Simulation summary

BeTe (R-3m, rhombohedral) was studied in MACE-MPA-0+D3(BJ) (machine-learned potential), where its unit cell volume (hexagonal axes) equals 275.8 Å³, its number of formula units Z equals 6 and its volume per atom equals 22.98 Å³. Within SevenNet-0 (machine-learned potential), Mn2MoO6 (P-31m, trigonal) is found to have a unit-cell volume (Z = 1) of 96.73 Å³. SnPbTi2O6 (I4mm) was studied in MACE-MPA-0 (machine-learned potential), where its unit cell volume equals 290.2 Å³, its number of atoms in the cell equals 20 and its volume per atom equals 14.51 Å³. Within rev-vdW-DF2, W2S3Se (Pm) is found to have a volume of the unit cell of 224.1 Å³ and a number of formula units Z of 2. monoclinic AlNbO4 was studied in r2SCAN, where its unit cell volume equals 282.0 Å³ and its number of atoms in the cell equals 24. Mg3Pt12Ge (P4/mmm) was studied in r2SCAN, where its volume of the unit cell (16 atoms) equals 242.4 Å³ and its volume per atom equals 15.15 Å³. FeO4P (Pna21, orthorhombic) was studied in r2SCAN+U, where its unit cell volume equals 378.7 Å³ and its number of formula units Z equals 4. Within r2SCAN, Ge3Nb2V2 (R-3m, rhombohedral) (remark: doubtful: the run may have ended in a false, metastable or unconverged electronic or spin state) is found to have a unit cell volume (hexagonal axes) of 347.4 Å³, a number of atoms in the cell of 21 and a volume per atom of 16.54 Å³. CaCd2In (Fm-3m) was studied in PBEsol, where its volume of the conventional unit cell equals 373.2 Å³ and its number of formula units Z equals 4. GeSb2Te4 (R3m, rhombohedral) was studied in rev-vdW-DF2, where its unit cell volume (hexagonal axes) equals 654.4 Å³ and its number of formula units Z equals 3. N3VZn2 (Cmc21, orthorhombic) was studied in PET-MAD-S 1.6+D3(BJ) (machine-learned potential), where its unit-cell volume equals 271.3 Å³ and its number of atoms in the cell equals 24. Within MS2, GeLi2MoO6 (R-3, rhombohedral) is found to have a cell volume (hexagonal axes, Z = 3) of 285.7 Å³. Within PET-OMAD-S (machine-learned potential), NbO5V (Pnma, orthorhombic) is found to have a cell volume V of 462.6 Å³, a number of atoms in the cell of 28 and a volume per atom of 16.52 Å³. Ge2LuNi (Immm, orthorhombic) was studied in PBE, where its cell volume equals 550.7 Å³, its number of atoms in the cell equals 32 and its volume per atom equals 17.21 Å³. Within PET-MAD-S 1.6 (machine-learned potential), Ba3PtAu2As3 (R32) is found to have a unit cell volume (hexagonal axes) of 730.4 Å³ and a number of atoms in the cell of 27. Cs4CaNi3F12 (R-3m) was studied in r2SCAN+U, where its unit cell volume (hexagonal axes) equals 1009 Å³ and its number of atoms in the cell equals 60.